{"formula": "CaBePN3", "sg": "Cc", "xc": "r2SCAN", "cell volume [Å³]": 241.9, "number of formula units Z": 4, "volume per atom [Å³]": 10.08}
{"formula": "FrRuF6", "sg": "R-3", "xc": "HSE06", "volume of the conventional unit cell (hexagonal axes, Z = 3) [Å³]": 488.4}